MnAsO4 (P2_1/c, #14)
functional: r2SCAN+U and HSE06
εs: 9.6

NaICl2 (C2/c)
functional: DFT (PBEsol)
εs: 9.7

Mn2Ca4O7 (Cmce, #64)
functional: r2SCAN+U and HSE06
εs: 15.9

AuNa4IBrCl (P2/m, #10), +1.6% uniaxial strain along [001]
functional: r2SCAN meta-GGA
εs: 7.3